Simulation summary

monoclinic ThRb₂Te₃ (space group C2/m); r2SCAN+rVV10; energy above hull: 0.0 meV/atom; cohesive energy: 4.05 eV/atom; density: 5.26 g/cm³; formation energy with spin-orbit coupling: -1.457 eV/atom
rock-salt NaF (space group Fm-3m), -0.8% biaxial strain in the (001) plane; GW (G₀W₀@LDA); theoretical band gap: 11.17 eV; vs measured: unstrained NaF (Fm-3m): band gap 11.5 eV (approximate value)
R3̄m La₂GeI₂(0001)/I4/mmm Sr₂ZnN₂(001) interface; r2SCAN+rVV10; work of separation: 0.51 J/m²; shortest distance across: 3.47 Å; interface dipole: 2.70 eV
Ba2CeZnSe5 (space group Cmc21); r2SCAN+rVV10; electrons per atom (filled shells, Ba 5p): 6.0; band centre from the valence band top (filled shells, Ba 5p): -12.19 eV; electrons per atom (filled shells, Ce 5d): 2.2; electrons per atom (filled shells, Ce 4f): 1.0; band centre from the valence band top (filled shells, Ce 4f): -0.91 eV; electrons per atom (filled shells, Zn 3d): 10
hexagonal YF₃ (yttrium fluoride) (space group P6₃/m); DFT-r2SCAN; field gradient Vzz (Y): -2.29 ×10²¹ V/m²; field gradient's asymmetry (Y): 0.00; field gradient Vzz (F): -3.42 ×10²¹ V/m²; field gradient's asymmetry (F): 0.36
wolframite-type magnesium tungstate (space group P2/c), Mn(W), 1 in 4; DD-r2SCANH (remark: doubtful); theoretical widest gap near the Fermi level: 2.946 eV; vs measured: undoped MgWO4 (wolframite, P2/c): band gap 4.06 eV (direct, optical absorption)
Heusler AlZrNi₂, (111) face, Ni termination above Al; DFT-r2SCAN; work function: 4.23 eV
P3̄m1 ZrSe₂(0001) covered by I4₁/amd HfSiO₄(100); r2SCAN+rVV10 with HSE06 band edges; valence offset (film less substrate): -3.40 eV; conduction offset (film less substrate): 3.05 eV
ThSiC2 (space group I-42d); DFT-HSE06; theoretical least direct gap: 0.91 eV
wurtzite-stannite Cu₂MgSiSe₄, +2.4% uniaxial strain along [010]; DFT-PBEsol; lowest optical phonon at the zone centre (negative if imaginary): 40.91 cm⁻¹
Rh2CuIn (space group P4/mmm); DFT-r2SCAN; field gradient Vzz (In): -2.24 ×10²¹ V/m²; field gradient's asymmetry (In): 0.00; quadrupole coupling size (In): 41.8 MHz; highest NQR line (In): 6.97 MHz
tetragonal SnIr₂U₂ (space group P4/mbm); DFT-r2SCAN; field gradient Vzz (Sn): 6.90 ×10²¹ V/m²; field gradient's asymmetry (Sn): 0.00
Rb2GeBr6 (space group Fm-3m); r2SCAN with spin–orbit coupling; valence split off energy: 0.33 eV; valence spin splitting: 0.00 meV; valence spin splitting coefficient α: 0.00 eV Å; conduction spin splitting: 0.00 meV; conduction spin splitting coefficient α: 0.00 eV Å
tetragonal Zn₂Y₁₁SrS₁₀ (space group P4/nmm); DFT-r2SCAN; bulk modulus: 84 GPa
cubic Rb₄Br₃Cl (space group Pm3̄m); r2SCAN+rVV10; distance to the next valence band: 0.00 eV
tetragonal GaCo₅Mn₄ (space group P4/mmm), (102) face; DFT-r2SCAN; work function: 4.10 eV